DFT results

According to PET-MAD-S 1.6+D3(BJ) (machine-learned potential), K2TeI6 (R-3) has a unit cell volume (hexagonal axes, 27 atoms) of 1127 Å³ and a volume per atom of 41.75 Å³.
According to r²SCAN, CmSb3O9 (Cmcm) has a unit cell volume of 676.0 Å³ and a number of atoms in the cell of 52.
At the PBEsol+U level, Li6S2Se (I4/mmm) shows a unit cell volume (Z = 2) of 285.5 Å³.
According to GGA-PBE, europium tantalum oxide (EuTa2O6) (P4/mmm) has a unit cell volume of 125.7 Å³ and a number of atoms in the cell of 9.
At the r²SCAN level, MoNbAl6 intermetallic (C2/m) shows a unit cell volume (Z = 2) of 245.7 Å³.
According to PET-MAD-S 1.6 (machine-learned potential), cubic HfO2 (Fm-3m) has a unit cell volume of 129.1 Å³, a number of atoms in the cell of 12 and a volume per atom of 10.75 Å³.
According to r²SCAN+rVV10, barium strontium gold antimonide (BaSrAuSb) (F-43m) has a unit cell volume (16 atoms) of 517.4 Å³.
At the PET-MAD-S 1.6 (machine-learned potential) level, Al shows a unit cell volume of 63.72 Å³ and a number of atoms in the cell of 4.
At the r²SCAN level, RhZr2Te6 (C2/m) shows a unit cell volume (Z = 2) of 556.4 Å³ and a volume per atom of 30.91 Å³.
According to GGA-PBE, lithium lutetium oxide (LiLuO2) (I41/amd) has a unit cell volume of 195.2 Å³, a number of formula units Z of 4 and a volume per atom of 12.20 Å³.
At the GGA-PBEsol level, PdNiGeSi (Pmn21) shows a unit cell volume of 111.1 Å³, a number of formula units Z of 2 and a volume per atom of 13.88 Å³.
According to r²SCAN, vanadium manganese antimonide (V3Mn4Sb) (Im-3m) has a unit cell volume of 240.0 Å³ and a number of formula units Z of 2.